DFT results

When MnPdPt₂ (space group P4/mmm) is calculated with r2SCAN, the calculated SOC-corrected band gap is 0.00 eV.
When PdSi on Cd₂SeTe (001) is calculated with r2SCAN, the interface energy is 0.484 J/m².
We ran G0W0+BSE on AlNbF8 (space group Amm2) and found that its electron–hole binding energy of the lowest direct excitonic state is 2.820 eV, its optical reflectivity at a wavelength of 589 nm is 3.187 % and its n at 589 nm is 1.435.
We ran PBEsol on Sn5Se4 (space group P21/c) (compare: mixture) and found that its PBEsol band gap is 0.00 eV.
We ran r2SCAN with independent particles and HSE06's gap on chalcopyrite LiInTe₂ (space group I-42d) and found that its polarization-dependent absorption edge shift is 0.07 eV and its IPA optical dielectric constant is 6.47.
When MgPbP₂ (space group I-42d) is calculated with rSCAN, the harmonic mean of the directional hole effective masses is 0.211 m_0.
When Ca₂GaAlO₅ (space group Cmc2₁) is calculated with r2SCAN, the Al quadrupolar coupling magnitude is 8.77 MHz and the Al NQR frequency ν_NQR (highest line) is 2.55 MHz.
We ran r2SCAN on CrMn₃Ni₁₂ (space group P4/mmm) and found that its net magnetic moment μ is 1.3 μB per atom.